First-principles data

r²SCAN predicts that BaPd$_{2}$Zn (R$\bar{3}$m, no. 166) has a volume of the conventional unit cell (hexagonal axes, Z = 3) of 280.7 Å³ and a volume per atom of 23.39 Å³.
MACE-MPA-0 (machine-learned potential) predicts that MgCd3Se3Te (P3m1) has a volume of the conventional unit cell of 249.6 Å³ and a number of formula units Z of 1.
MACE-MPA-0 (machine-learned potential) predicts that CaO2 (C2/c) has a volume of the conventional unit cell (12 atoms) of 155.1 Å³ and a volume per atom of 12.92 Å³.
HISS gives Mg4ZnNi3O8 (P-6m2) a volume of the conventional unit cell (16 atoms) of 174.9 Å³ and a volume per atom of 10.93 Å³.
r²SCAN predicts that palladium aluminate (I$\bar{4}$2d, no. 122) has a volume of the conventional unit cell (84 atoms) of 1100 Å³.
Stillinger-Weber (force field) gives ordered ZnS$_{0.5}$Se$_{0.5}$ (P3m1, no. 156) a volume of the conventional unit cell (16 atoms) of 341.2 Å³.
PET-MAD-S 1.6 (machine-learned potential) gives WO3 (P-421m) a volume of the conventional unit cell of 222.7 Å³, a number of atoms in the cell of 16 and a volume per atom of 13.92 Å³.
vdW-DF3-opt2 predicts that ilmenite-type calcium metastannate has a volume of the conventional unit cell (hexagonal axes) of 405.8 Å³ and a number of atoms in the cell of 30.
AM05 gives Ba$_{2}$TlSbO$_{6}$ (R$\bar{3}$, no. 148) a volume of the conventional unit cell (hexagonal axes) of 447.9 Å³ and a number of atoms in the cell of 30.
r²SCAN+rVV10 gives WAsPSe$_{2}$ (P3m1, no. 156) a volume of the conventional unit cell of 109.9 Å³ and a number of formula units Z of 1.
PBE+D2 predicts that LiMgAs (F$\bar{4}$3m, no. 216) has a volume of the conventional unit cell (12 atoms) of 230.1 Å³.
MACE-MPA-0+D3(BJ) (machine-learned potential) predicts that USb$_{2}$O$_{6}$ (C2/m, no. 12) has a volume of the conventional unit cell of 273.2 Å³ and a number of formula units Z of 2.
r²SCAN gives CdMg7O8 (P3m1) a volume of the conventional unit cell (16 atoms) of 197.0 Å³ and a volume per atom of 12.31 Å³.
rVV10 gives Ti2PtS2Se4 (P3m1) a volume of the conventional unit cell of 194.0 Å³ and a number of formula units Z of 1.
r²SCAN gives Lu5BCF (P-3m1) a volume of the conventional unit cell of 309.9 Å³, a number of formula units Z of 2 and a volume per atom of 19.37 Å³.
r²SCAN predicts that Ag$_{2}$ZnGaS$_{4}$ (I$\bar{4}$, no. 82) has a volume of the conventional unit cell (Z = 2) of 340.3 Å³.
MACE-MPA-0 (machine-learned potential) gives VSiO$_{3}$ (C2/c, no. 15) (remark: not the ground state) a volume of the conventional unit cell of 442.6 Å³ and a number of formula units Z of 8.
BEEF-vdW predicts that Na$_{2}$SnZrSe$_{4}$ (P2/m, no. 10) has a volume of the conventional unit cell of 205.9 Å³ and a number of formula units Z of 1.
r²SCAN-L predicts that Ni2HfGa (Fm-3m) has a volume of the conventional unit cell (16 atoms) of 221.9 Å³.
r²SCAN+D3(BJ)-ATM gives Fr$_{2}$Li$_{3}$I$_{5}$ (C2/m, no. 12) a volume of the conventional unit cell (Z = 2) of 789.2 Å³.
revTPSS predicts that RuPd (P4/nmm, no. 129) has a volume of the conventional unit cell (Z = 2) of 56.18 Å³.
GGA-PBEsol predicts that yttrium disilicide (P6/mmm, no. 191) has a volume of the conventional unit cell of 55.78 Å³ and a number of atoms in the cell of 3.
r²SCAN gives K3B6O10Cl (R3m) a volume of the conventional unit cell (hexagonal axes) of 778.8 Å³ and a number of formula units Z of 3.
r²SCAN predicts that potassium manganate(V) (I$\bar{4}$2m, no. 121) has a volume of the conventional unit cell (16 atoms) of 291.8 Å³ and a volume per atom of 18.24 Å³.